Calculated properties

## BaCu2O3 (Fddd, no. 70)
r2SCAN meta-GGA results
total magnetic moment: 0.00 μB/formula unit

## O4Rb4Rh (C2/m, no. 12)
vdW-DF-cx results
remark: another spin order may be lower
total magnetic moment: 3.00 μB/formula unit

## CuCrGeS4 (Imma)
r2SCAN meta-GGA results
total magnetic moment: 0.00 μB/formula unit

## AsRuTe (P2_1/c, no. 14)
r²SCAN+rVV10 results
total magnetic moment: 0.00 μB/formula unit

## KScV3O5 (Pm)
r²SCAN+U results
total magnetic moment: 0.00 μB/formula unit

## Mg3Pd2Y12 (I4/mmm, no. 139)
r2SCAN meta-GGA results
total magnetic moment: 2.06 μB/formula unit

## MgMnTe2 (P-4m2, no. 115)
DFT (PBE) results
remark: not the ground state
total magnetic moment: 5.0 μB/formula unit

## InNb2O6 (P42/mnm)
r2SCAN meta-GGA results
remark: the magnetic order is undecided
total magnetic moment: 1.0 μB/formula unit

## Ba2LuO6U (I4/m, no. 87)
r²SCAN+U results
total magnetic moment: 0.00 μB/formula unit

## O7SeTe2 (Pmn2_1, no. 31)
r²SCAN+rVV10 results
total magnetic moment: 0.00 μB/formula unit

## Rh4Co (C2/m)
HSE06 hybrid DFT results
remark: another spin order may be lower
total magnetic moment: 2.75 μB/formula unit

## Ca2PF (Pmmn)
r2SCAN meta-GGA results
total magnetic moment: 0.00 μB/formula unit